Within BSE on r²SCAN, monoclinic CuSi$_{4}$O$_{8}$N$_{2}$Cl [P2$_{1}$/m, No. 11] (element: N) is found to have a BSE depth of the lowest-energy N K-edge XAS peak below the CBM of 4.4 eV and a linear dichroism at the N 1s absorption edge of 16.25 Mb.